revTPSS predicts that TlBiTe2 [R-3m] has a conventional cell volume (hexagonal axes) of 418.8 Å³ and a number of formula units Z of 3.
PBE predicts that K1 Na3 Se2 [P4̄m2, tetragonal] has a conventional cell volume of 178.6 Å³ and a number of atoms in the cell of 6.